First-principles data

r²SCAN predicts that MgFe2P2 [I4/mmm, tetragonal] (remark: The state that began with all its spins parallel has lost its moments, and lies 7.9 meV per spin above this order in r2SCAN, which is far less than parallel spins do in the model. So its spins don't follow the model, and none of these values can be relied on) has an average spin moment per Fe atom including induced moments of 0.95 μ_B.